DFT results

Task: estimate the r2SCAN with HSE06 band edges result for a Sc antisite on the Ca site in monoclinic CaAgScS₃ [P2₁/m].
Answer: (+1/0) CTL above the VBM 1.54 eV and (+1/0) CTL below the CBM 0.02 eV